First-principles data

BaVO2H (P4/mmm, no. 123) was studied in SCAN+rVV10, where its unit cell volume equals 61.96 Å³ and its number of atoms in the cell equals 5.

PtSbAs (P213, no. 198) was studied in r2SCAN, where its unit cell volume (12 atoms) equals 245.4 Å³.

Within MACE-MPA-0 (machine-learned potential), LaNi (P21/m, no. 11) is found to have a unit cell volume of 92.47 Å³ and a number of atoms in the cell of 4.

Within r2SCAN, Ca2Pd6BAs (Pmmn, no. 59) is found to have a unit cell volume of 351.6 Å³, a number of atoms in the cell of 20 and a volume per atom of 17.58 Å³.

Within PET-OMAD-S (machine-learned potential), AuPd (Pmmn, no. 59) is found to have a unit cell volume (Z = 2) of 62.76 Å³.

Within PBEsol, CaLaRhPd (C2) (remark: doubtful: it relaxed to a cell whose proportions differ from the given one's by over 8%) is found to have a unit cell volume of 180.6 Å³, a number of formula units Z of 2 and a volume per atom of 22.58 Å³.

VCr2Mn3 (P4/mmm, no. 123) was studied in MACE-MPA-0 (machine-learned potential), where its unit cell volume (6 atoms) equals 70.79 Å³ and its volume per atom equals 11.80 Å³.

Within HSE06, AuBGeS4 (I-4, no. 82) is found to have a unit cell volume (14 atoms) of 273.8 Å³ and a volume per atom of 19.56 Å³.